Within DFT-r2SCAN, VNiZn in Pmmn (remark: metallic, and in good metals electrons carry most of the heat) is found to have a B/G ratio of 2.71, a vl of 5.51 km s⁻¹, a shear-wave speed cs of 2.74 km s⁻¹, a mean sound speed of 3.08 km s⁻¹, a Debye temperature (ΘD) of 396 K and a lower limit of lattice thermal conductivity of 1.1 W/(m·K). Within rVV10, triclinic CoTeCl in P-1 (lattice parameters set to CoSeCl values) (remark: doubtful) is found to have a me* of 0.61 m0. Within DFT-r2SCAN, tetragonal Sn3Ga4InBa2 in P-4m2 is found to have an average imaginary part of the interband relative permittivity (800–2500 nm) of 29. Si4O7S2 in C2 was studied in DFT-r2SCAN, where its computed direct gap Eg^dir equals 2.40 eV. Within r²SCAN with spin–orbit coupling, monoclinic CuNi4Mn in P2_1/m is found to have a spin part of the magnetisation of 1.09 T. tetragonal Al5Ni4Ti in P4/mmm ((001) in-plane biaxial strain of -1%) was studied in DFT-r2SCAN, where its reflectance at 589 nm equals 51.72 %, its real refractive index (589 nm) equals 2.404, its k (589 nm) equals 2.886, its real refractive index (193 nm) equals 1.757 and its k (193 nm) equals 2.309. Within DFT-r2SCAN, Sc3ZrAu4 in R-3m is found to have a reflectance (λ = 450 nm) of 29 %, a reflectance (λ = 550 nm) of 32 %, a reflectance (λ = 633 nm) of 50 % and a reflectance (λ = 650 nm) of 53 %. The (0001) surface of Ba3ZnRu2O9 in P63/mmc (ending in half a plane of Zn over 3 O, from the bulk band edges) was studied in DFT-r2SCAN, where its surface electron affinity equals 3.20 eV.